1. Pb$_{3}$GeS$_{4}$ (P2$_{1}$3): r2SCAN+rVV10 mass per unit volume 6.88 g/cc, energy above the convex hull of competing phases 21 meV atom⁻¹, crystal binding energy relative to isolated atoms 3.78 eV/atom